First-principles data

TiSc₂O₅ in #12 was studied in r2SCAN, where its density equals 4.01 g/cm³ and its cohesive energy equals 6.98 eV/atom.
Within r2SCAN, Co₃Li₈S₈ in #160 is found to have a density of 2.39 g/cm³, an energy above competing phases of 154 meV/atom, a cohesive energy of 3.65 eV/atom and a states at Fermi level of 0.35 per eV per atom.
Within r2SCAN, In₂Ba₄N in #65 is found to have a density of 5.39 g/cm³, an energy above competing phases of 22 meV/atom, a cohesive energy of 3.10 eV/atom and a states at Fermi level of 0.73 per eV per atom.
Au₃KS₂ in #164 was studied in DD-r2SCANH with spin-orbit coupling, where its calculated band gap equals 2.2 eV.
ReNbSi in #189 was studied in a learned potential, harmonic, on a structure that the potential relaxed and DFT didn't, where its lowest optical phonon at Γ (negative if imaginary) by a learned potential equals 100 cm⁻¹, its highest phonon at Γ without the LO shift by a learned potential equals 477 cm⁻¹, its lowest phonon among the waves that double the cell (negative if imaginary) by a learned potential equals 72 cm⁻¹, its most imaginary phonon (negative, or 0 if there is none) by a learned potential equals 0 cm⁻¹, its top of the phonon spectrum by a learned potential equals 512 cm⁻¹ and its mean phonon frequency by a learned potential equals 233 cm⁻¹.
Within PBE+D3(BJ), an ultrathin sheet of Ta₂GaBiSe₈ in #3 (2-layer slab) is found to have a cleavage energy of 0.4 J/m2.
BiOHS in #4 was studied in r2SCAN+D4, averaged at 300 K, where its mean hole mass equals 0.78 mₑ.
CsBrCl₄ in #12 was studied in HSE06, where its calculated band gap equals 3.5 eV.